At the HSE06 level, monoclinic InGaS₂Se (Cm) shows an E_f of -0.68 eV per atom.
At the BEEF-vdW level, rhombohedral RuCo₃Ni₃ (R3m) (remark: doubtful: it includes the strain energy of another functional's geometry) shows an E_f of 0.10 eV per atom.